Simulation summary

RhPtGe2 (rhodium platinum germanide) [Pmn2_1, no. 31] / r2SCAN / elastic constant (C44): 96.9 GPa / elastic constant (C55): 83.9 GPa / elastic constant (C66): 85.4 GPa
Ti-Nb-Pt compound TiNbPt2 [Cmmm, no. 65] / r2SCAN / elastic constant (C44): 131 GPa / elastic constant (C55): 49.5 GPa / elastic constant (C66): 133 GPa